AgLaC [C2/m] | r2SCAN | mean atomic volume 20.9 Å^3/atom
red-phase sodium cobalt phosphate | r2SCAN+U | ΔE_hull 0.0 meV/atom | crystal density 3.71 g cm⁻³
Zn6Rh5Mn [Immm] | r2SCAN | resistivity × MFP, worst axis 18.9 ×10⁻¹⁶ Ω m²
Al4AuPt3Y2 [P-4m2] | r2SCAN | Bader volume averaged over Y sites 15.8 Å³ | Bader volume averaged over Pt sites 33.1 Å³ | Bader volume averaged over Au sites 26.7 Å³ | Bader volume averaged over Al sites 7.1 Å³
Al2IrLa8 [C2/m] | r2SCAN | L* (CIELAB colour) 83 | redness (a*) 0.00 | CIELAB b* (+ yellow, − blue) 0.00 | chroma C* 0.00
Sn2Ga2Zn [P4/mbm] | r2SCAN | tin 5s occupation number per atom 1.5 | occupied Sn 5s band centre relative to E_F -6.71 eV | tin 5p occupation number per atom 2.4 | occupied Sn 5p band centre relative to E_F -2.86 eV
Hg3La2Ba [P4/mmm], same cell size and shape as CaLa2Hg3 | r2SCAN | min. optical phonon freq. at Γ (imag. as negative) 44.21 cm-1
PbZrF6 [Fm-3m] | r2SCAN | mean atomic volume 22.4 Å^3/atom
tau-MnAl [P4/mmm], -1.6% biaxial strain in the (110) plane | HSE06 (remark: doubtful; without LO-TO splitting) | highest phonon wavenumber at q = 0 (without LO–TO splitting) 275 cm-1
Y3OsZn2 [P4/mmm] | PBEsol | min. optical phonon freq. at Γ (imag. as negative) 75.85 cm-1
Ti2HgPbO6 [C2/c] | r2SCAN | ΔE_hull 65 meV/atom | cohesive energy E_c 5.26 eV/atom | crystal density 6.40 g cm⁻³ | spin-orbit-corrected formation energy per atom -2.257 eV/atom
InSbS4 [P2/m] | r2SCAN+rVV10 | hole effective mass along the b axis 0.33 mₑ | hole effective mass at 35° from the normal to the ab plane 2.3 mₑ | valence-band hole effective mass at an angle of 35° to a 4.6 mₑ